DFT results

## orthorhombic YSc3 [Pmmn]
r2SCAN results
magnetic moment: 0.69 μB per atom

## tetragonal Fe4Ni4Rh5 [I4/m]
r2SCAN results
Fe 3d electron count per atom (filled states): 6.5
barycentre of the filled part of the Fe 3d band referenced to the Fermi energy: -3.45 eV
Ni 3d electron count per atom (filled states): 8.8
barycentre of the filled part of the Ni 3d band referenced to the Fermi energy: -2.15 eV
Rh 4d electron count per atom (filled states): 8.4
barycentre of the filled part of the Rh 4d band referenced to the Fermi energy: -2.85 eV

## orthorhombic PdPt5AlIn [Immm]
PBEsol+DMFT results
maximum long-time d-shell magnetic moment in the paramagnetic phase: 0.059 μB
maximum instantaneous local moment of a d shell: 0.743 μB
m*/m_band: 1.013

## monoclinic La2Ni7Al3 [P2/m]
r2SCAN results
La 5d contribution to N(EF) in states per eV per La atom: 0.67
La 4f contribution to N(EF) in states per eV per La atom: 0.065
Ni 3d contribution to N(EF) in states per eV per Ni atom: 0.57
Al 3p contribution to N(EF) in states per eV per Al atom: 0.43

## triclinic NaLuP2S6 [P-1]
r2SCAN results
ΔE_hull: 0.0 meV atom⁻¹
atomization energy per atom: 4.04 eV atom⁻¹
density: 3.37 g/cc

## rhombohedral Ce2SF4 [R-3m]
r2SCAN+U shifted to the HSE06 gap results
refractive index for 589 nm light polarised normal to the c axis: 1.90
n (E ∥ c, λ = 589 nm): 1.89

## Pt2Cu2InSn [I4mm]
PBEsol results
lowest optical phonon frequency at Γ (imaginary shown as negative): 76.78 cm^-1

## Nb2Ru3Sn2 [R3m]
evGW0@r2SCAN results
theoretical smallest valence-to-conduction band gap at the same k-point: 0.967 eV

## tetragonal LaNiZnSn2 [P4/nmm]
r2SCAN results
theoretical Eg^SOC: 0.00 eV

## C5H9NO4 [Ibam]
r2SCAN+rVV10 results
electron effective mass m*: 7.90 m_e

## monoclinic C10H12Co2N2O10 [P2_1/c]
r2SCAN+rVV10 results
C 2p electron count per atom (filled states): 2.3
centroid of the occupied C 2p PDOS (E_VBM = 0): -6.46 eV
O 2p electron count per atom (filled states): 4.8
centroid of the occupied O 2p PDOS (E_VBM = 0): -4.96 eV

## Ag (110) [Fm-3m]/La2O2Te (103) [I4/mmm]
r2SCAN+rVV10 results
shortest nearest-neighbor distance across the interface: 2.37 Å
interfacial dipole: 1.31 eV

## LaAl3(BO3)4 [R32], electrons
HSE06+SOC results
Seebeck coefficient (1e+18 cm⁻³ doping, 600 K): -711 uV/K
Seebeck coefficient (1e+19 cm⁻³ doping, 600 K): -513 uV/K
Seebeck coefficient (1e+20 cm⁻³ doping, 600 K): -316 uV/K
Seebeck coefficient (1e+21 cm⁻³ doping, 600 K): -131 uV/K

## orthorhombic Mg3WN4 [Pmn2_1], native N interstitial (N_i)
r2SCAN with HSE06 band edges results
remark: further charges may be stable
unpaired-electron count n_unp at a net charge of +3: 0.00
unpaired-electron count n_unp at a net charge of +2: 1
unpaired-electron count n_unp at a net charge of +1: 0.00
unpaired-electron count n_unp at a net charge of 0: 1
unpaired-electron count n_unp at a net charge of -1: 0.00
unpaired-electron count n_unp at a net charge of -3: 0.00

## ScVPd6 [P4/mmm]
r2SCAN results
modulus of elasticity in shear: 75.3 GPa
Young's modulus E: 197 GPa
Poisson coefficient: 0.31
density: 10.1 g/cc
B: 171 GPa
universal anisotropic index: 0.69

## Y3Si6N11 [P4bm]
HSE06 results
theoretical electronic band gap: 4.31 eV

## tetragonal MgZrN2 [I4_1/amd]
r2SCAN results
Frohlich constant for electrons: 0.797
electron polaron binding energy Ep: 65 meV
electron polaron effective mass: 0.34 m_e
αh: 1.13
h⁺ polaron binding energy: 93 meV
effective mass of the hole polaron: 0.83 m_e

## tetragonal NaGaS2 [I4/mcm]
HSE06 results
elastic stiffness coefficient c33: 107.3 GPa
elastic stiffness coefficient c44: 5.94 GPa
highest Γ-point phonon frequency of the simulation cell: 393.0 cm^-1
Poisson's ratio (Hill): 0.308

## monoclinic Ag5CuF8 [Cm]
r2SCAN+U results
Cu-site Vzz: -19.3 ×10²¹ V/m²
η of the EFG at Cu: 0.21
magnitude of the Cu quadrupole coupling constant: 103 MHz
frequency of the uppermost Cu NQR line: 51.8 MHz

## hexagonal NaNbSe2 [P6_3/mmc]
r2SCAN results
vibrational Helmholtz free energy at 50 K: 33 meV atom⁻¹
vibrational Helmholtz free energy at 100 K: 30 meV atom⁻¹
vibrational Helmholtz free energy at 200 K: 14 meV atom⁻¹
vibrational Helmholtz free energy at 298 K: -13 meV atom⁻¹
vibrational Helmholtz free energy at 600 K: -139 meV atom⁻¹
vibrational Helmholtz free energy at 1000 K: -365 meV atom⁻¹

## Y2AgAuTe [P-6m2], at 6 GPa
HSE06 results
lowest optical phonon frequency at Γ (imaginary shown as negative): 50.00 cm^-1

## orthorhombic CoSbS [Pbca]
r2SCAN+SOC results
remark: The undoped crystal's own electrons and holes change the coefficient by 10 μV/K or more up to 10¹⁹ per cm³ at 600 K and up to 10²⁰ at 900 K, and the second set's often at heavier doping and lower temperature too. Those values, of which some even have their sign reversed, hang on the gap, and on giving electrons and holes the same relaxation time. r2SCAN usually makes a gap too narrow. HSE06 gives these bands a gap of 1.32 eV
undoped Seebeck coefficient at room temperature in the density-of-states scattering model: -282 uV/K
undoped Seebeck coefficient at 600 K in the density-of-states scattering model: -218 uV/K
undoped Seebeck coefficient at 900 K in the density-of-states scattering model: -141 uV/K

## hexagonal Ti3Ir2Ga3 [P-62m]
r2SCAN+rVV10 results
theoretical electronic band gap: 0.00 eV

## orthorhombic Y2SiAs [Cmcm]
r2SCAN results
Si-site Vzz: -4.01 ×10²¹ V/m²
η of the EFG at Si: 0.22
As-site Vzz: -2.01 ×10²¹ V/m²
η of the EFG at As: 0.57
magnitude of the As quadrupole coupling constant: 15.1 MHz
frequency of the uppermost As NQR line: 7.97 MHz

## trigonal ordered Mg0.5Hg0.5Se [P3m1]
r2SCAN+rVV10 results
Hg 5d electron count per atom (filled states): 10
centroid of the occupied Hg 5d PDOS (E_VBM = 0): -6.44 eV
Se 4p electron count per atom (filled states): 5.2
centroid of the occupied Se 4p PDOS (E_VBM = 0): -2.09 eV

## V6CP2 [C2/m]
r2SCAN results
compression modulus: 224 GPa

## eta-Ti3Cu3O
r2SCAN results
Im(ε) at 633 nm: 18

## tetragonal ordered Hf2Sn0.5Ge0.5 [P4/mcc]
r2SCAN results
Hf-site Vzz: 5.46 ×10²¹ V/m²
η of the EFG at Hf: 0.72
magnitude of the Hf quadrupole coupling constant: 445 MHz
frequency of the uppermost Hf NQR line: 90.0 MHz
Sn-site Vzz: 16.7 ×10²¹ V/m²
η of the EFG at Sn: 0.00

## orthorhombic Sc6S2OSe6 [Imm2], -3.6% biaxial strain in the (001) plane
HSE06 results
distance from scandium to the furthest atom in its first coordination sphere: 2.591 Å
strain component in the direction normal to (001): 4.683 %

## monoclinic NaAmTiO4 [P2_1/m]
r2SCAN results
Am 6d contribution to N(EF) in states per eV per Am atom: 0.027
Am 5f contribution to N(EF) in states per eV per Am atom: 0.82
Ti 3d contribution to N(EF) in states per eV per Ti atom: 0.008
O 2p contribution to N(EF) in states per eV per O atom: 0.030

## orthorhombic ordered GeTe0.25Se0.75 [Pmn2_1], (100) surface, terminated by Ge2Se2 over Ge2TeSe, from the bulk band edges
r2SCAN+rVV10 results
E_vac − E_VBM: 4.54 eV

## K2Li(SCN)3 [Pna21]
r2SCAN results
ΔE_hull: 59 meV atom⁻¹
atomization energy per atom: 4.63 eV atom⁻¹
density: 1.76 g/cc